V₃Cr₇ (C2/m) was studied in r²SCAN, where its ħω_p equals 4.23 eV, its root-mean-square Fermi velocity equals 3.64 ×10⁵ m/s, its ρ0λ product equals 12.2 ×10⁻¹⁶ Ω m², its plasma frequency along the direction where it is lowest equals 3.95 eV, its maximum plasma frequency equals 4.44 eV and its resistivity–mean free path product along the best axis equals 11.1 ×10⁻¹⁶ Ω m². Within r²SCAN+rVV10, C₆H₄Cl₂CuN₂S (P2₁/m) is found to have a Cu 3d electron count per atom (filled states) of 9.3, an occupied Cu 3d band center relative to the valence band maximum of -2.32 eV, a C 2p electron count per atom (filled states) of 2.8, an occupied C 2p band center relative to the valence band maximum of -5.00 eV, a N 2p electron count per atom (filled states) of 3.6 and an occupied N 2p band center relative to the valence band maximum of -5.32 eV. Ba₂ZnIn₃Ga₄ (P-4m2) was studied in r²SCAN, where its DOS at the Fermi level equals 0.35 per eV per atom. Within r²SCAN, MnAu (P4/mmm) is found to have a bandgap calculated with spin–orbit coupling (SOC) of 0.00 eV. Experiment gives MnAu (phase not stated) a band gap of 0 eV (metallic, no gap).